Simulation summary

Compound & Space group & Functional & Result \\
\hline
C$_{14}$H$_{14}$O$_3$ & P-1, triclinic & r2SCAN+rVV10 & ΔE$_f$ -0.19 eV/atom \\
SrZnCoF$_6$ & P-31c, trigonal & r2SCAN+U & m*$_{DOS}$ (electrons) 6.7 m_0; N$_c$ at 300 K 4.4e+20 cm⁻³; energy separation to the next conduction band of the same spin 0.00 eV; separation between the spin-up and spin-down conduction band minima 0.19 eV; valence band DOS mass 27 m_0; N$_v$ at 300 K 3.5e+21 cm⁻³ \\